Computed values

Compound	Space group	Case	Theory	Remark	Result
orthorhombic Pb₄O₃Br₂	Ccce, No. 68	(111) face, against: water	HSE06, as a correction to r2SCAN+rVV10	about 0.4 eV less on a face of like energy	surface ionisation energy by HSE06 5.51 eV; surface electron affinity by HSE06 3.28 eV
BeZnAsI	P21/m	(001) surface	HSE06, as a correction to r2SCAN+rVV10	-	surface ionisation energy by HSE06 5.52 eV; surface electron affinity by HSE06 3.31 eV
triclinic LiScU₂O₄Cl₈	P1̄, No. 2	(001) face	HSE06, as a correction to r2SCAN+rVV10	-	surface ionisation energy by HSE06 8.71 eV
tetragonal Cu₂BeSiS₄	I4̄, No. 82	(112) face, against: water	HSE06, as a correction to r2SCAN+rVV10	from the mean of two faces 0.9 eV apart; a learned potential puts a cut that couldn't be used 0.11 J/m² lower	surface ionisation energy by HSE06 7.07 eV; surface electron affinity by HSE06 4.08 eV